Computed values

formula  symmetry  system  method  remark  result
Heusler AlCo$_2$Ti  -  -  r2SCAN+DMFT at 600 K with a fixed double counting  -  percentage of magnetic-ion-derived states at the poorer edge of the DMFT gap E$_g$, reported as 0 if E$_g$ is zero or set by a wide band 0.00 %
palladium ruthenium oxide (PdRu$_2$O$_4$)  #6  -  r2SCAN meta-GGA  -  formation energy -1.0 eV per atom
Fe2Pd6Ga  Fmmm  -  r2SCAN meta-GGA  -  elastic stiffness C44 84.7 GPa; elastic stiffness C55 38.3 GPa; elastic stiffness C66 85.2 GPa
barium erbium copper sulfide (BaErCuS$_3$)  #63  hole-type charge carriers  HSE06 hybrid DFT  -  thermoelectric power at 600 K and a carrier density of 1e+18 cm⁻³ 634 uV/K; thermoelectric power at 600 K and a carrier density of 1e+19 cm⁻³ 437 uV/K; thermoelectric power at 600 K and a carrier density of 1e+20 cm⁻³ 252 uV/K; thermoelectric power at 600 K and a carrier density of 1e+21 cm⁻³ 105 uV/K
NbP (niobium phosphide)  #194  (11$\bar{2}$4) face  r2SCAN meta-GGA  -  vacuum work function 4.4 eV
Rb2BaHgF8  P2/m  -  HSE06 hybrid DFT  -  calculated E$_g$ 1.7 eV
Ca$_4$LuO(BO$_3$)$_3$ (lutetium calcium oxyborate)  #8  -  r2SCAN meta-GGA  -  mean atomic volume 12 Å^3/atom
NaLuCl4  Pbcn  at 300 K  r2SCAN+rVV10  -  50% quantile of the κ$_L$-weighted phonon frequency distribution 27 cm-1; 90% quantile of the κ$_L$-weighted phonon frequency distribution 105 cm-1
HgBeTe2  P-4m2  -  HSE06 hybrid DFT  -  high-frequency dielectric constant ε$_∞$ 8.83; optical index n 2.97; birefringence Δn 0.063; R (below E$_g$) 0.246; clamped-ion polarisability 19.4 Å³ per formula unit
ordered GaTe$_{0.25}$Se$_{0.75}$  #8  -  r2SCAN meta-GGA  -  formation energy -0.6 eV per atom
N in Ni at 600 K  -  -  r2SCAN meta-GGA  -  free energy of solute segregation to grain boundaries -0.723 eV; segregation energy at the most favourable site -1.01 eV; excess volume per solute atom 7.55 Å^3
francium praseodymium telluride (FrPrTe$_2$)  #166  -  r2SCAN+rVV10  -  m$_e$* in the ab plane 0.42 m₀; effective electron mass in the c direction 0.62 m₀
Na2CuZnF8  Cmmm  -  r2SCAN meta-GGA  -  mean atomic volume 12 Å^3/atom
Cd4ZnO5  I4  -  r2SCAN meta-GGA  signs depend on the cell's orientation  piezoelectric strain coefficient d$_{14}$ -0.1 pC/N; piezoelectric strain coefficient d$_{15}$ 1.6 pC/N; piezoelectric strain coefficient d$_{31}$ 7.6 pC/N; piezoelectric strain coefficient d$_{33}$ -23.6 pC/N
Zn$_4$Ga$_4$Al$_3$ intermetallic  #2  -  r2SCAN meta-GGA  -  K$_0$ 72 GPa
TaRu$_2$Pd intermetallic  #123  -  r2SCAN meta-GGA  -  spectral reflectance R(λ) at 450 nm 64 %; spectral reflectance R(λ) at 550 nm 62 %; spectral reflectance R(λ) at 633 nm 61 %; spectral reflectance R(λ) at 650 nm 60 %